Task: estimate the r²SCAN+rVV10 result for Cs3Ag3Sb2 in R-3m.
Answer: nearest neighbours (Ag–Sb) 2.70 Å, nearest neighbours (Cs–Sb) 3.78 Å and nearest neighbours (Cs–Cs) 3.96 Å

Task: estimate the r²SCAN+U result for Tl2FeCrF6 in I4/mmm.
Answer: nearest neighbours (Fe–F) 1.98 Å, nearest neighbours (Cr–F) 1.99 Å and nearest neighbours (Tl–F) 2.93 Å